compound & symmetry & theory & result \\
\hline
AuAg$_2$Cu$_3$ & Fmm2 & GGA-PBE & unit cell volume (24 atoms) 388.8 Å³ \\
Ca$_3$Mg$_2$Cu$_2$As$_4$ & P$\bar{3}$m1 & GGA-PBEsol & unit cell volume (11 atoms) 228.4 Å³ \\
α-cesium chloride & Pm$\bar{3}$m & PET-OMAD-S (machine-learned potential) & unit cell volume 67.08 Å³; number of formula units Z 1 \\
NbPTe3Se & P1 & r2SCAN+rVV10 & unit cell volume 1892 Å³; number of atoms in the cell 72; volume per atom 26.28 Å³ \\
Hg5SSe2Te2 & R3m & Stillinger-Weber (force field) & unit cell volume (hexagonal axes, 30 atoms) 886.5 Å³; volume per atom 29.55 Å³ \\
SbO$_2$ (antimony tetroxide) & I4$_1$/amd & TPSS & unit cell volume 187.8 Å³; number of atoms in the cell 12; volume per atom 15.65 Å³ \\
EuBe8As2P4 & Immm & r2SCAN+rVV10 & unit cell volume 437.7 Å³; number of formula units Z 2 \\
AlInNb2O8 & P2 & GGA-PBEsol & unit cell volume 132.4 Å³; number of formula units Z 1 \\